CaPtTeO6 (space group P312)
functional: r²SCAN
band center of the strongest IR absorption: 512 cm^-1
IR intensity of the most intense mode: 2746 km/mol
IR intensity summed over all modes: 4926 km/mol
max. polar LO freq.: 692 cm^-1